First-principles data

formula & symmetry & theory & result \\
\hline
tetragonal HfAsBi & P4/nmm & r²SCAN & cell volume (6 atoms) 143.4 Å³; volume per atom 23.90 Å³ \\
DyPt2Si & Pnma & GGA-PBE & cell volume (Z = 4) 282.9 Å³ \\
TiCo4Al8 & I4/mmm & PW91 & cell volume 354.3 Å³; number of formula units Z 2; volume per atom 13.63 Å³ \\
tetragonal RuRh$_{2}$Pd & P4/mmm & r²SCAN & cell volume (Z = 1) 55.83 Å³; volume per atom 13.96 Å³ \\